NdCd4 (Imma) by r2SCAN, with independent particles => k (film, λ = 193 nm) 1.82, film RI at 193 nm 0.56
Li3Se4 (C2) by r2SCAN+rVV10 with the gap of HSE06, with independent particles => k (film, λ = 193 nm) 0.96, film RI at 193 nm 2.25